First-principles data

* InNiLa3S7 (No. 173): r2SCAN vibrational entropy (50 K) 47 J/(mol K), vibrational entropy (100 K) 138 J/(mol K), vibrational entropy (200 K) 292 J/(mol K), vibrational entropy (298 K) 398 J/(mol K), vibrational entropy (600 K) 600 J/(mol K), vibrational entropy (1000 K) 751 J/(mol K)
* InTi3O (No. 63): r2SCAN vibrational entropy (50 K) 7.0 J/(mol K), vibrational entropy (100 K) 31.5 J/(mol K), vibrational entropy (200 K) 84.0 J/(mol K), vibrational entropy (298 K) 125.0 J/(mol K), vibrational entropy (600 K) 205.5 J/(mol K), vibrational entropy (1000 K) 267.5 J/(mol K)
* GaPdZnO4 (No. 12): r2SCAN vibrational entropy (50 K) 7.0 J/(mol K), vibrational entropy (100 K) 30.1 J/(mol K), vibrational entropy (200 K) 85.4 J/(mol K), vibrational entropy (298 K) 135.1 J/(mol K), vibrational entropy (600 K) 240.8 J/(mol K), vibrational entropy (1000 K) 326.9 J/(mol K)
* BaSrV4N8 (P-31m): r2SCAN vibrational entropy (50 K) 21 J/(mol K), vibrational entropy (100 K) 71 J/(mol K), vibrational entropy (200 K) 178 J/(mol K), vibrational entropy (298 K) 267 J/(mol K), vibrational entropy (600 K) 470 J/(mol K), vibrational entropy (1000 K) 637 J/(mol K)